Computed values

[GGA-PBE] hexagonal antiperovskite Ba3SbN [P6_3/mmc]: cell volume V = 337.1 Å³, number of atoms in the cell = 10, volume per atom = 33.71 Å³
[r²SCAN] Mg4Au4GaSn3 [P-43m]: unit-cell volume (12 atoms) = 259.8 Å³
[SevenNet-0+D3(BJ) (machine-learned potential)] WSeS [C2/m]: cell volume V (Z = 8) = 451.7 Å³
[LDA] AlGa4N2As3 [R3m]: volume of the unit cell (hexagonal axes) = 523.8 Å³, number of formula units Z = 3, volume per atom = 17.46 Å³
[r2SCAN+rVV10] Ga3In2As3S3 [Pmm2]: cell volume (11 atoms) = 269.1 Å³, volume per atom = 24.46 Å³
[HSE12] Ni4LaCaAs4 [P4/mmm]: cell volume (Z = 1) = 164.7 Å³, volume per atom = 16.47 Å³
[r²SCAN] IrRhFeMg [F-43m]: cell volume (16 atoms) = 222.4 Å³
[r²SCAN] Ir5Fe [Cmmm]: cell volume (12 atoms) = 167.0 Å³, volume per atom = 13.92 Å³